Computed values

[SOGGA] cubic LiBa2NbO6 (Fm-3m): volume of the unit cell = 535.6 Å³, number of atoms in the cell = 40
[DFT (r2SCAN)] rhombohedral Fe3AlC (R-3m): volume of the conventional unit cell (hexagonal axes, 15 atoms) = 166.5 Å³
[DFT (r2SCAN)] K2NiF4-type Rb2MgF4 (I4/mmm): cell volume V (14 atoms) = 228.2 Å³
[vdW-DF3-opt2] hexagonal TiW17S36 (P-6m2): cell volume = 963.9 Å³, number of formula units Z = 1
[hybrid DFT (HSE06)] orthorhombic NbPtPd4 (Cmmm): unit cell volume (12 atoms) = 182.4 Å³, volume per atom = 15.20 Å³
[DFT (PBEsol)] pyrochlore PbSnO3: unit-cell volume (Z = 16) = 1196 Å³
[MS1] Sr2Ca2Sb2S (I4/mmm): cell volume V (14 atoms) = 472.9 Å³
[MACE-MPA-0 (machine-learned potential)] tetragonal RbKLi2Se2 (P4mm): volume of the conventional unit cell (6 atoms) = 156.0 Å³
[r²SCAN+rVV10] tetragonal Ag2BeSnTe4 (I-42m): volume of the conventional unit cell (Z = 2) = 477.0 Å³, volume per atom = 29.81 Å³
[DFT (r2SCAN)] tetragonal Ag2CdGeO4 (I-4): unit cell volume = 222.9 Å³, number of formula units Z = 2, volume per atom = 13.93 Å³
[DFT (PBEsol)] Hg3Zn3SSe5 (P3m1): conventional cell volume = 300.7 Å³, number of formula units Z = 1, volume per atom = 25.05 Å³
[DFT (r2SCAN)] CaMnTe2 (P-4m2): unit-cell volume (4 atoms) = 149.6 Å³, volume per atom = 37.41 Å³
[DFT (PBEsol)] tetragonal Hf5ScMn2Ru4 (I4/mmm): unit cell volume (24 atoms) = 382.3 Å³
[DFT (r2SCAN)] rhombohedral Mg4RhPd2Au (R-3m): cell volume V (hexagonal axes) = 379.1 Å³, number of atoms in the cell = 24
[HSEsol] tetragonal Zr2HfCu3 (P4/mmm): unit cell volume = 100.8 Å³, number of atoms in the cell = 6, volume per atom = 16.80 Å³
[r²SCAN+U] tetragonal CuHgNiF6 (P42nm): conventional cell volume = 230.6 Å³, number of formula units Z = 2
[DFT (r2SCAN)] YFeO3 (P63cm): cell volume V (30 atoms) = 373.5 Å³, volume per atom = 12.45 Å³
[DFT (PBE)] Ca2SnTiO6 (Pmm2): cell volume = 130.8 Å³, number of formula units Z = 1
[r²SCAN+rVV10] rock-salt TbBi: unit cell volume (Z = 4) = 249.0 Å³, volume per atom = 31.13 Å³
[DFT (r2SCAN)] BaMgZnSb2 (P3m1): unit-cell volume = 153.8 Å³, number of atoms in the cell = 5
[DFT-LDA] CaSnC2O6 (R-3): conventional cell volume (hexagonal axes, 30 atoms) = 373.4 Å³
[DFT (r2SCAN)] Au2CuPSe4 (I-4): unit-cell volume (16 atoms) = 367.7 Å³
[DFT (r2SCAN)] tetragonal Sr2Au3ZnIn4 (P-4m2): volume of the conventional unit cell = 246.8 Å³, number of formula units Z = 1
[DFT-LDA] rock-salt CdS (Fm-3m): unit cell volume (8 atoms) = 153.1 Å³